{"compound": "Fm-3m CaF2(110) on monolayer MoS2", "method": "r2SCAN+rVV10", "remark": "an idealized interface; this method failed its lab check", "inverse interfacial capacitance density at fixed ionic positions [m²/F]": 9.9, "interface contribution to EOT (frozen ions) [Å]": 3.4}